We ran HSE06+D3 on monoclinic MgSb2F8 in No. 12 and found that its conventional cell volume (22 atoms) is 316.8 Å³ and its volume per atom is 14.40 Å³.

We ran r2SCAN+rVV10 on orthorhombic Eu4BrCl6F in No. 31 and found that its unit-cell volume (24 atoms) is 564.5 Å³.